Computed values

We ran r2SCAN+rVV10 on BaYAuTeSe₂ (130) (Cmcm) (terminated by Au over Ba, from the bulk band edges) and found that its surface electron affinity is 2.70 eV.
When Ca₂InGaS₅ (Cmc2₁) is calculated with r²SCAN, the elastic constant (C11) is 135 GPa, the elastic constant (C12) is 35.0 GPa, the elastic constant (C13) is 23.6 GPa, the elastic constant (C22) is 54.9 GPa, the elastic constant (C23) is 51.3 GPa and the elastic constant (C33) is 62.7 GPa.
When LaZnBi₂ (I4/mmm) is calculated with r2SCAN+rVV10, the reflectance (450 nm) is 58 %, the reflectance (550 nm) is 58 %, the reflectance (633 nm) is 54 % and the reflectance (650 nm) is 54 %.
When Ca2GeO4 (Pnma) is calculated with r²SCAN, the strongest infrared line is 674 cm-1, the strongest infrared line's intensity is 489 km/mol, the total infrared intensity is 3910 km/mol and the highest polar longitudinal frequency is 810 cm-1.
We ran r²SCAN on ScPd₂Au (P4/mmm) and found that its nearest neighbours (Pd–Au) is 2.82 Å and its nearest neighbours (Sc–Pd) is 2.82 Å.
We ran r²SCAN on EuMgH₄ (Cmc2₁) and found that its calculated non-polar reference's band gap is 0.27 eV.
We ran r²SCAN on YRu₂IrB (P4/mmm) and found that its plasma frequency is 4.67 eV, its rms Fermi velocity is 4.75 ×10⁵ m/s, its resistivity times mean free path is 11.8 ×10⁻¹⁶ Ω m², its lowest plasma frequency is 3.92 eV, its highest plasma frequency is 5.01 eV and its resistivity times mean free path along best axis is 10.1 ×10⁻¹⁶ Ω m².
When TiTaAgC (R3m) is calculated with TM, the formation energy is -0.42 eV/atom.
We ran PET-MAD-S 1.6 (machine-learned potential) on LaZrN2 (R-3m) (+1.5% biaxial strain in the (0001) plane) and found that its energy relative to the unstrained cell is 5.646 meV/atom and its mean in-plane stress, positive in tension is 4.073 GPa.
When Pd₃Fe₇ (C2/m) (ferromagnetic (010) sheets with alternating magnetization) is calculated with r2SCAN+rVV10 (remark: doubtful: it includes the strain energy of another functional's geometry), the energy relative to the ferromagnetic start is 267.4 meV per Fe atom.
When MgGaAlTe₂Se₂ (P1) is calculated with r2SCAN+rVV10, the formation energy is -0.82 eV/atom.
We ran r²SCAN on Sc3Zr3RuTe2 (P-62m) and found that its plasma frequency is 2.47 eV, its rms Fermi velocity is 2.46 ×10⁵ m/s, its resistivity times mean free path is 21.2 ×10⁻¹⁶ Ω m², its lowest plasma frequency is 1.48 eV, its highest plasma frequency is 3.74 eV and its resistivity times mean free path along best axis is 10.1 ×10⁻¹⁶ Ω m².